DFT results

When bismuth magnesium hafnium oxide (Bi2MgHfO6) (space group R3, no. 146) is calculated with r²SCAN, the stiffness matrix element C11 is 183 GPa, the stiffness matrix element C12 is 93.1 GPa, the stiffness matrix element C13 is 32.2 GPa, the stiffness matrix element C33 is 133 GPa, the stiffness matrix element C44 is 35.7 GPa and the stiffness matrix element C14 is 24.1 GPa.
When a (101)-oriented surface of ordered Zr2Ge0.5Si0.5 (space group P4/mcc, no. 124) (slab thickness = 6.2 Å) is calculated with HSE06 (remark: doubtful: it includes the strain energy of another functional's geometry), the E_surf is 2.1 J/m^2.